{"compound": "Ba3Ag(PF6)8", "space_group": "Amm2", "method": "HSE06+D3", "volume [Å³/atom]": 14.4}
{"compound": "Ba3InRhO6", "space_group": "R-3c", "method": "r2SCAN meta-GGA", "maximum phonon frequency [cm^-1]": 564, "maximum longitudinal phonon frequency at the Gamma point [cm^-1]": 564, "first moment of the normalized phonon density of states [cm^-1]": 270, "Debye temperature from the mean phonon frequency [K]": 518, "width of the largest phonon bandgap [cm^-1]": 0, "ZPE [meV/atom]": 50.2}
{"compound": "YAgBi2", "space_group": "P4/nmm", "method": "r2SCAN+rVV10", "L*": 78, "a* value": 2, "b* (CIELAB color)": -2, "colour coordinate C* (CIELAB)": 2}
{"compound": "GaP/AlxGa1−xP (x = 0.5625) heterojunction, pseudomorphic on GaP(110)", "method": "HSE06 with spin–orbit coupling", "ΔEc (Al0.5625Ga0.4375P relative to GaP) [eV]": -0.344, "ΔEv (GaP relative to Al0.5625Ga0.4375P) [eV]": 0.323, "calculated energy gap of GaP [eV]": 2.218, "calculated energy gap of Al0.5625Ga0.4375P [eV]": 2.197}
{"compound": "Ba3Sn2O7", "space_group": "I4/mmm", "system": "O vacancy, site 2b at 0 0 0.5, in the growth that favours it most", "method": "r2SCAN with HSE06 band edges", "remark": "further charges may be stable", "defect formation energy E^f for a mid-gap Fermi level [eV]": -0.42}
{"compound": "IrIn3", "space_group": "Pnma", "system": "(110) slab, 8.3 Å slab", "method": "vdW-DF-C09", "density of electronic states g(E) within roughly 0.2 eV on either side of the Fermi level [states/eV per atom]": 0.423}
{"compound": "Pt2Zn3In2", "space_group": "P63/mmc", "method": "r2SCAN meta-GGA", "intraband plasma frequency [eV]": 6.26, "square root of the mean-square Fermi velocity [×10⁵ m/s]": 8.71, "product of resistivity and mean free path [×10⁻¹⁶ Ω m²]": 11.7, "minimum unscreened plasma frequency [eV]": 5.73, "max. plasma freq. [eV]": 6.51, "electrical resistivity times electron mean free path (ρ·λ) for transport along the best axis [×10⁻¹⁶ Ω m²]": 11.0}
{"compound": "Ti4C3Bi", "space_group": "R-3m", "method": "PET-OMAD-S (machine-learned potential)", "remark": "without LO-TO splitting", "ω_max(Γ) [cm^-1]": 654}
{"compound": "SrHf0.5Sn0.5O3/SrZrO3 on SrZrO3(001)", "method": "a dielectric-dependent hybrid with spin–orbit coupling", "remark": "this method failed a lab check: barrier for electrons", "ΔEc (SrZrO3 relative to SrHf0.5Sn0.5O3) [eV]": -0.531}
{"compound": "monolayer BiOI on PtTe2", "method": "r2SCAN+rVV10", "rigid work of separation [J m⁻²]": 0.231, "interlayer distance [Å]": 3.664, "contact work function [eV]": 4.396, "sheet-induced vacuum level shift [eV]": 0.126}
{"compound": "AgAu4Zn3", "space_group": "I4/mmm", "method": "r2SCAN meta-GGA", "Re εr at 633 nm wavelength": -16, "imaginary permittivity ε″ at 633 nm": 9.1}
{"compound": "BiNbO4", "space_group": "Cc", "method": "r2SCANh, of the electrons alone, at long wavelengths", "birefringence": 0.077, "RI": 2.315}
{"compound": "Rb3Tb2DyO6", "space_group": "C2/m", "method": "r2SCAN meta-GGA", "volume [Å³/atom]": 17.2}
{"compound": "TiSnO4", "space_group": "I41md", "system": "Sn 3d core level, reference: white tin, in space group 141", "method": "r2SCAN meta-GGA", "binding energy relative to the valence band maximum [eV]": 484.55, "BE shift [eV]": -0.35, "initial-state contribution to the binding energy shift [eV]": -1.98, "final-state contribution to the CLS [eV]": 1.62}
{"compound": "Pd5CuBi2", "space_group": "Pmma", "method": "r2SCAN meta-GGA", "partial DOS of Pd 4d states at EF per eV and Pd atom": 0.39, "partial DOS of Cu 3d states at EF per eV and Cu atom": 0.10, "partial DOS of Bi 6s states at EF per eV and Bi atom": 0.080, "partial DOS of Bi 6p states at EF per eV and Bi atom": 0.55}
{"compound": "Li2ZrS3", "space_group": "C2/m", "method": "r2SCAN meta-GGA", "shear modulus μ [GPa]": 34, "elastic modulus (E) [GPa]": 83}
{"compound": "Te2SeSO8", "space_group": "Cm", "method": "HISS", "volume [Å³/atom]": 15.4}
{"compound": "PdAg2CuIn2", "space_group": "P3m1", "method": "DFT-LDA", "remark": "doubtful: it includes the strain energy of another functional's geometry", "E_f [eV per atom]": -0.12}
{"compound": "TaSi", "space_group": "Cmcm", "method": "DFT-LDA", "density of electronic states g(E) within roughly 0.2 eV on either side of the Fermi level [states/eV per atom]": 0.530, "mean magnitude of the group velocity on the Fermi surface [10⁵ m/s]": 5.361}
{"compound": "Y3VO6", "space_group": "Ia-3", "method": "r2SCAN+U", "remark": "the magnetic order is undecided", "magnetic moment [μ_B/atom]": 0.20}
{"compound": "WNi6Au", "space_group": "P4/mmm", "method": "r2SCAN meta-GGA", "W quadrupolar asymmetry parameter ηQ": 0.00}
{"compound": "ZrIrB4", "space_group": "Pbam", "method": "r2SCAN meta-GGA", "Re εr at 633 nm wavelength": 2.1, "imaginary permittivity ε″ at 633 nm": 17}
{"compound": "SrCa5Mg4", "space_group": "P4/mmm", "method": "r2SCAN meta-GGA", "Im ε_inter at ħω = 0.5 eV": 39, "Im ε_inter at ħω = 0.75 eV": 13, "Im ε_inter at ħω = 1 eV": 9.0, "Im ε_inter at ħω = 1.25 eV": 12, "Im ε_inter at ħω = 1.5 eV": 9.7, "Im ε_inter at ħω = 2 eV": 7.3}
{"compound": "ZrRuCoMg", "space_group": "F-43m", "method": "r2SCAN meta-GGA", "density of electronic states g(E) within roughly 0.2 eV on either side of the Fermi level [states/eV per atom]": 0.742, "mean magnitude of the group velocity on the Fermi surface [10⁵ m/s]": 4.055, "isotropic shear modulus μ (Hill approximation) [GPa]": 69.04, "Hill Young's modulus EH [GPa]": 179.6, "Poisson's ratio (Voigt–Reuss–Hill average)": 0.301, "speed of sound (longitudinal, polycrystalline) [km/s]": 5.686}
{"compound": "non-crystalline GeSe (atomic ratio Ge:Se = 33:67)", "method": "r2SCAN+rVV10", "remark": "a learned potential made the glass; this method failed its lab check; its conductivities tend to be low", "vibrational thermal conductivity at 600 K in the Allen–Feldman model [W/(m K)]": 0.158}
{"compound": "Cu5AuZn2", "space_group": "Pbam", "method": "r2SCAN meta-GGA", "E_f [eV per atom]": -0.09}
{"compound": "CaLa2MgRu", "space_group": "P4/mmm", "method": "r2SCAN meta-GGA", "partial DOS of Ca 3d states at EF per eV and Ca atom": 0.56, "partial DOS of La 5d states at EF per eV and La atom": 0.79, "partial DOS of La 4f states at EF per eV and La atom": 0.079, "partial DOS of Ru 4d states at EF per eV and Ru atom": 0.41}
{"compound": "GeSi3", "space_group": "R3m", "system": "-0.8% biaxial strain in the (0001) plane", "method": "GFN1-xTB (tight binding)", "volume [Å³/atom]": 22.3}
{"compound": "(C4H4N2)(C4H4O4)", "space_group": "P-1", "method": "r2SCAN+rVV10", "average electron effective mass [m_e]": 2.40}
{"compound": "CaLaY14", "space_group": "Amm2", "method": "r2SCAN meta-GGA", "average Bader charge of Ca [e]": 1.06, "average Bader charge of La [e]": -0.32, "average Bader charge of Y [e]": -0.01}
{"compound": "P63/mmc MnAs(10-10)/Pnnm PtO2(010) interface", "method": "r2SCAN+rVV10", "remark": "this method failed a lab check: work of separation", "W_sep [J m⁻²]": 2.80}
{"compound": "MnGaSn", "space_group": "I4/mmm", "method": "r2SCAN meta-GGA", "remark": "metallic, and in good metals electrons carry most of the heat", "ratio of bulk modulus to shear modulus": 1.74, "longitudinal sound velocity [km/s]": 4.06, "transverse speed of sound [km/s]": 2.32, "average sound velocity [km/s]": 2.58, "T_Debye [K]": 288, "minimal lattice thermal conductivity (k_min) [W/(m K)]": 0.68}